## Lu2CoGa8 (P4/mmm)
r²SCAN results
average volume per atom: 17 A^3/atom

## monoclinic InGa2As3 (Cc), Fe_{Ga} defect
r2SCAN+rVV10, against HSE06's band edges results
acceptor ionisation energy (EA − EV): 0.64 eV
distance of the deepest charge transition level from the closer band edge: 0.37 eV

## rhombohedral K2InBiCl6 (R3)
MACE-MPA-0 (machine-learned potential) results
average volume per atom: 36 A^3/atom

## Ti2RuNi2Al5 (P4/mmm)
PET-OMat-S (machine-learned potential) results
wavenumber of the lowest-lying optical phonon at the Brillouin zone centre (negative if imaginary): 90.15 cm^-1

## orthorhombic MgZr5Ru6 (Immm)
r²SCAN results
ε2^inter(3 eV): 22
ε2^inter(5 eV): 15

## triclinic SiO2 (P1), F_{O} defect (site 7 of 8), 1 in 16
r2SCANh results
calculated E_LUMO − E_HOMO: 3.275 eV
total spin magnetic moment of the cell: 1 Bohr magnetons
maximum local spin moment: 0.307 Bohr magnetons

## cubic Ba2HfFeO6 (Fm-3m)
PET-OMat-S (machine-learned potential) results
polycrystalline shear modulus in the Voigt-Reuss-Hill approximation: 53.76 GPa
Hill-averaged Young's modulus: 139.5 GPa
single-crystal elastic constant C11: 152.5 GPa
single-crystal elastic constant C12: 95.80 GPa
single-crystal elastic constant C44: 82.42 GPa
Poisson's ratio (Voigt–Reuss–Hill average): 0.297

## MgZn2S3 (Cmc21)
the Wannier-Mott model (on r2SCAN's masses and permittivity) results
remark: by the Wannier-Mott model
calculated binding energy of the exciton associated with the optical gap: 0.10 eV

## zinc-blende ZnS, Al_{Zn}–V_{Zn} pair
r²SCAN results
metastable (−/0) charge transition level above the VBM: 0.30 eV

## ScNiSn3 (Cmmm)
r²SCAN results
occupation n_3d per Sc atom: 1.9
normalized first moment of the occupied Sc 3d projected density of states about EF: -1.68 eV
occupation n_3d per Ni atom: 9.0
normalized first moment of the occupied Ni 3d projected density of states about EF: -2.40 eV
occupation n_5s per Sn atom: 1.4
normalized first moment of the occupied Sn 5s projected density of states about EF: -8.03 eV

## K6OTe2 (P-3m1)
HSE results
calculated direct gap Eg^dir: 2.65 eV
bandgap calculated with spin–orbit coupling (SOC): 2.49 eV
calculated Eg^dir (with SOC): 2.49 eV

## stannite-type CuZn2GaSe4
r2SCAN+rVV10 results
ΔEf: -0.7 eV per atom

## monoclinic Ti2Al6Si (C2/m)
r²SCAN results
remark: metallic, and in good metals electrons carry most of the heat
ratio of bulk modulus to shear modulus: 1.60
longitudinal elastic wave velocity (vl): 7.71 km/s
transverse speed of sound: 4.51 km/s
mean sound speed: 5.00 km/s
θD: 596 K
minimal lattice thermal conductivity (k_min): 1.5 W/(m·K)

## trigonal ScMn3Pb2 (P-3m1)
PBEsol+SOC results
remark: not the ground state
net magnetic moment μ: 1.0 Bohr magnetons per atom

## ZrAg/Si (110)
r2SCAN with HSE06 band edges results
remark: this method failed its lab check
Schottky barrier to the conduction band: 0.26 eV
Schottky barrier to the valence band: 0.85 eV

## wolframite-type ScNbO4 (P2/c), V_{Sc} defect
r2SCAN with HSE06 band edges results
remark: further charges may be stable
ZPL position for electron capture by a center of charge +1: 3.38 eV
Franck–Condon shift for electron capture at charge +1: 2.79 eV

## YSi (010) [Cmcm] on LaSeF (10-12) [P63/mmc]
r2SCAN+rVV10 with HSE06 band edges results
remark: this method failed a lab check: a barrier's change between two metals on one substrate
Schottky barrier to the conduction band: -0.05 eV
Schottky barrier to the valence band: 2.50 eV

## monoclinic Ca3Dy2UN6 (C2/m)
r²SCAN results
ΔEf: -1.7 eV per atom

## Sr2Ta2O7 (Fd-3m), (110) surface
r²SCAN results
remark: may be polar
surface energy per unit area: 1.6 J m-2

## orthorhombic ZnScInTe3 (Pnma)
r2SCAN+rVV10 results
occupation n_5p per In atom: 1.1
occupation n_5s per Te atom: 1.8
tellurium 5s band centre (filled states only, valence band top at zero): -11.34 eV
occupation n_5p per Te atom: 4.7
tellurium 5p band centre (filled states only, valence band top at zero): -2.75 eV

## tetragonal ordered PtIn0.75Al0.25 (I4/mmm)
HSE results
average volume per atom: 17 A^3/atom

## tetragonal Hf2ZnIn (I4/mmm)
r²SCAN results
ratio of absorption cross-section to particle volume for a small sphere suspended in water at wavelengths of 400 to 700 nm: 16 μm²/μm³
ratio of absorption cross-section to particle volume for a small sphere suspended in water at wavelengths of 700 to 1350 nm: 6.7 μm²/μm³

## cubic Yb2O3 (Ia-3)
r²SCAN results
mean Bader charge on ytterbium atoms: 2.12 e
mean Bader charge on oxygen atoms: -1.42 e

## FeIr3 (Pm-3m), +0.75% uniaxial strain along [110]
PBEsol+DMFT results
largest long-lived d-shell local moment in the paramagnetic state: 0.845 Bohr magnetons
largest unscreened (instantaneous) d-shell local moment: 2.053 Bohr magnetons
effective mass enhancement: 1.427